face-centered cubic titanium was studied in EAM (force field), where its B0 equals 99 GPa. Measurements on Ti (α, P63/mmc) find a bulk modulus of 108.4 GPa.
Within PBEsol, Ba4ZnCd in Cmmm, no. 65 is found to have a B0 of 16 GPa.
Within r²SCAN, Sr2Ni4InAs3 in P-4m2, no. 115 is found to have a B0 of 96 GPa.
Within PBEsol, HfNb2TaC4 in P2/m, no. 10 is found to have a B0 of 308 GPa.
Within r²SCAN, ThCr2Si2-type SrCo2Si2 in I4/mmm, no. 139 is found to have a B0 of 82 GPa.
HfNbSb in I4/mmm was studied in r²SCAN, where its B0 equals 135 GPa.
SrCaMg2 in Fm-3m, no. 225 was studied in r²SCAN, where its B0 equals 23 GPa.
ScRu4Sn3 in I4/mmm, no. 139 was studied in r²SCAN, where its B0 equals 193 GPa.